Cd4SSe2Te [Amm2, orthorhombic] by DFT-PBEsol => unit cell volume (16 atoms) 460.6 Å³
strontium iron palladium germanide (SrFePdGe2) [I-4m2, tetragonal] by DFT-PBEsol => unit cell volume 185.6 Å³, number of atoms in the cell 10, volume per atom 18.56 Å³
KGaSe2 [C2/c] by DFT-PBEsol => unit cell volume (16 atoms) 467.7 Å³, volume per atom 29.23 Å³
BaSrCa2Zn2N4 [Amm2] by DFT-r2SCAN => unit cell volume 373.7 Å³, number of formula units Z 2
BiISe [Pnma, orthorhombic] by revPBE+D3 => unit cell volume (12 atoms) 371.2 Å³, volume per atom 30.93 Å³
Sb2Te3 [R-3m, rhombohedral] by PBE+D3(BJ) => unit cell volume (hexagonal axes) 468.4 Å³, number of formula units Z 3
KEu(NH2)4 [C2/c] by DFT-r2SCAN => unit cell volume (Z = 4) 642.9 Å³, volume per atom 11.48 Å³
LaGaAl3 intermetallic [I4mm, tetragonal] by DFT-HSE06 => unit cell volume 207.3 Å³, number of formula units Z 2, volume per atom 20.73 Å³
BiGa2Mg4N8Sb [Pm, monoclinic] by optPBE-vdW => unit cell volume 219.3 Å³, number of atoms in the cell 16
scandium indium aluminum nitride (Sc2InAl2N5) [R-3m, rhombohedral] by DFT-PBEsol => unit cell volume (hexagonal axes) 309.4 Å³, number of formula units Z 3
BaNbF7 [R3] by DFT-r2SCAN => unit cell volume (hexagonal axes) 371.5 Å³, number of formula units Z 3
KWCl6 [C2/c] by r2SCAN+U+rVV10 => unit cell volume (Z = 4) 873.6 Å³
α-GeTe [R3m, rhombohedral] by DFT-r2SCAN => unit cell volume (hexagonal axes) 167.9 Å³, number of atoms in the cell 6, volume per atom 27.98 Å³
indium ruthenium molybdenum selenide (In2RuMoSe6) [P1, triclinic] by r2SCAN+rVV10 => unit cell volume 1469 Å³, number of formula units Z 6
Au2GeO4Sr [I222, orthorhombic] by DFT-r2SCAN => unit cell volume (Z = 2) 261.3 Å³, volume per atom 16.33 Å³
Co3PdNi2 intermetallic [P2/m, monoclinic] by EAM (force field) => unit cell volume 70.89 Å³, number of atoms in the cell 6, volume per atom 11.81 Å³
cubic HfO3Pb by PW91 => unit cell volume (5 atoms) 72.15 Å³
chromium nickel antimonide (CrNi5Sb) [P4/mmm, tetragonal] by DFT-r2SCAN => unit cell volume (Z = 1) 90.30 Å³
Ba2BiI [R-3m] by DFT-r2SCAN => unit cell volume (hexagonal axes) 568.3 Å³, number of atoms in the cell 12, volume per atom 47.36 Å³
lanthanum nickel ruthenium silicide (LaNiRuSi2) [I-4m2, tetragonal] by DFT-r2SCAN => unit cell volume 170.5 Å³, number of atoms in the cell 10
diamond-cubic Ge [Fd-3m, cubic] by GFN1-xTB (tight binding) => unit cell volume 195.1 Å³, number of atoms in the cell 8, volume per atom 24.38 Å³
rubidium sodium yttrium fluoride (RbNaY2F8) [Pmmm, orthorhombic] by DFT-r2SCAN => unit cell volume (12 atoms) 178.6 Å³
HfV2 intermetallic [I4/mmm, tetragonal] by r2SCAN+SOC => unit cell volume 97.37 Å³, number of atoms in the cell 6, volume per atom 16.23 Å³
AsClMg2 [R3m, rhombohedral] by PET-OMat-S+D3(BJ) (machine-learned potential) => unit cell volume (hexagonal axes, Z = 3) 303.8 Å³